Q: What does GFN1-xTB (tight binding) give for hexagonal BP (boron phosphide) (P63/mmc)?
A: The volume of the conventional unit cell (Z = 2) is 62.90 Å³.

Q: What does DFT-PBEsol give for Ca3TeO6 (R3)?
A: The cell volume V (hexagonal axes) is 399.6 Å³ and the number of atoms in the cell is 30.

Task: estimate the MACE-MPA-0 (machine-learned potential) result for monoclinic Ba2In2O5 (barium indate) (C2/m).
Answer: volume of the conventional unit cell (18 atoms) 327.5 Å³

Q: What does DFT-HSE06 give for NaK2AlF6 (Fm-3m)?
A: The unit cell volume (40 atoms) is 544.9 Å³ and the volume per atom is 13.62 Å³.

Task: estimate the PBE+U result for orthorhombic SrCaZr2O6 (Cmmm).
Answer: unit cell volume 276.8 Å³ and number of formula units Z 2

Q: What does DFT-r2SCAN give for orthorhombic V2CoH6 (Immm)?
A: The volume of the conventional unit cell is 113.0 Å³, the number of atoms in the cell is 18 and the volume per atom is 6.280 Å³.

Task: estimate the MACE-MPA-0 (machine-learned potential) result for hexagonal ZrNbN2 (P-6m2).
Answer: volume of the unit cell (4 atoms) 45.64 Å³

Task: estimate the DFT-r2SCAN result for tetragonal Ba4InNbO8 (I41/amd).
Answer: volume of the unit cell (56 atoms) 927.4 Å³ and volume per atom 16.56 Å³

Task: estimate the DFT-PBEsol result for rhombohedral Rb3NbSeTe3 (R3m).
Answer: volume of the unit cell (hexagonal axes, 24 atoms) 960.4 Å³ and volume per atom 40.02 Å³

Q: What does DFT-PBEsol give for cubic potassium hexachlorostannate (Fm-3m)?
A: The unit cell volume is 976.2 Å³, the number of formula units Z is 4 and the volume per atom is 27.12 Å³.

Q: What does DFT-r2SCAN give for cubic SrSi23 (Pm-3n)?
A: The unit cell volume is 1064 Å³ and the number of formula units Z is 2.

Q: What does r2SCANh give for tetragonal ordered CdSn0.5Ge0.5P2 (I-4)?
A: The cell volume is 381.0 Å³ and the number of atoms in the cell is 16.

Q: What does DFT-r2SCAN give for cubic Fe5O8 (F-43m)?
A: The conventional cell volume (Z = 4) is 577.2 Å³.

Q: What does DFT-PBEsol give for orthorhombic ordered SrCuSi0.5Ge2.5 (Amm2)?
A: The unit cell volume (20 atoms) is 383.6 Å³.

Task: estimate the BEEF-vdW result for orthorhombic TaAu2 (Immm).
Answer: unit cell volume (Z = 2) 106.7 Å³

Task: estimate the HSEsol result for CaLaPdGa (F-43m).
Answer: volume of the unit cell 382.1 Å³ and number of formula units Z 4